Formula & Method & Remark & Result & experimental value \\
\hline
YIr$_{2}$ on top of H-terminated diamond (001) & r2SCAN with HSE06 band edges & this method failed its lab check & electron barrier 3.53 eV; hole barrier 1.76 eV & - \\
Ga (010) deposited on tetragonal zirconia-type HfO$_{2}$ (101) & r2SCAN+rVV10 with HSE06 band edges & - & electron barrier 2.58 eV & - \\
ZrNi$_{3}$ on top of BP (001) & r2SCAN with HSE06 band edges & this method failed its lab check & electron barrier 1.19 eV; hole barrier 0.76 eV & - \\
Fddd TiSi$_{2}$ (010) contact on I-42d ZnSnAs$_{2}$ (110) & r2SCAN+rVV10 with HSE06 band edges & this method failed a lab check: a barrier's change between two metals on one substrate & electron barrier 0.0528 eV; hole barrier 0.591 eV & - \\
R-3m Pt$_{2}$Te$_{3}$ (0001) contact on Imm2 SrSi$_{6}$N$_{8}$ (010) & r2SCAN+rVV10 with HSE06 band edges & this method failed a lab check: a barrier's change between two metals on one substrate & electron barrier 2.66 eV; hole barrier 1.78 eV & - \\
Ni$_{2}$In$_{3}$ on top of Ge (111) & r2SCAN with HSE06 band edges & this method failed its lab check & electron barrier 0.71 eV; hole barrier -0.05 eV & - \\
P6/mmm YCu$_{5}$ (0001) contact on R-3 YI$_{3}$ (0001) & r2SCAN+rVV10 with HSE06 band edges & this method failed a lab check: a barrier's change between two metals on one substrate & electron barrier 0.522 eV; hole barrier 2.86 eV & - \\
YPd$_{3}$ on top of AlGaN$_{2}$ (0001) & r2SCAN with HSE06 band edges & this method failed its lab check & electron barrier 1.90 eV; hole barrier 2.29 eV & - \\
Im-3m Ta (110) contact on Pnma Cs$_{2}$S (001) & r2SCAN+rVV10 with HSE06 band edges & this method failed a lab check: a barrier's change between two metals on one substrate & electron barrier 0.867 eV; hole barrier 2.35 eV & - \\
P6$_{3}$/mmc Ti (0001) contact on F-43m GaP (111)B & r2SCAN+rVV10 with HSE06 band edges & this method failed a lab check: a barrier's change between two metals on one substrate & electron barrier 1.18 eV; hole barrier 1.03 eV & Ti on GaP: Schottky barrier for electrons 1.12 eV (300 K, n-type), Schottky barrier for holes 1.03 eV ((110) face, laterally homogeneous, image-force corrected, I/V) \\
Ni on top of AlSb (110) & r2SCAN with HSE06 band edges & this method failed a lab check: a barrier's change between two contacts on one III–V crystal; this method failed a lab check: a barrier's change between two nitrides or other such compounds on Si or Ge & electron barrier 0.92 eV; hole barrier 0.65 eV & - \\
1L PdSe$_{2}$/NbN (100) & r2SCAN+rVV10 with HSE06 band edges & the sheet didn't stay whole; this method failed a lab check: a barrier's change between two contacts, against spectra & electron barrier 0.766 eV; hole barrier 1.48 eV & - \\
C$_{49}$-TiSi$_{2}$ on top of Ge (111) & r2SCAN with HSE06 band edges & - & electron barrier 0.646 eV; hole barrier 0.00634 eV & - \\
Ti2Cu3 on AlP(001) & r2SCAN with HSE06 band edges & this method failed its lab check & electron barrier 0.57 eV; hole barrier 1.69 eV & - \\
amorphous Ga0.5Si0.5O1.07N0.46 on 4H-SiC & r2SCAN with hybrid band edges & a learned potential made the glass; this method failed a lab check: barrier for electrons & electron barrier 0.745 eV & - \\
Ru on top of Ga$_{2}$AsP (001) & r2SCAN with HSE06 band edges & this method failed a lab check: a barrier's change between two contacts on one III–V crystal; this method failed a lab check: a barrier's change between two nitrides or other such compounds on Si or Ge & electron barrier 0.97 eV & - \\